DFT results

Q: What does DFT-r2SCAN give for La$_2$Zn$_2$InGa (space group No. 156)?
A: The unit-cell volume (6 atoms) is 146.9 Å³.

Task: estimate the DFT (LDA) result for Ge$_3$Si$_5$ (space group No. 121).
Answer: unit-cell volume 330.0 Å³ and number of formula units Z 2